formula  space group  functional  result
Ce2Ru2Zn  Immm  DFT (PBEsol)  lowest Γ-point phonon frequency excluding acoustic modes (imaginary reported as negative) 60.21 cm^-1
Bi2SeO6  Cmce  DFT (PBEsol)  median of the optical transition energies 5.409 eV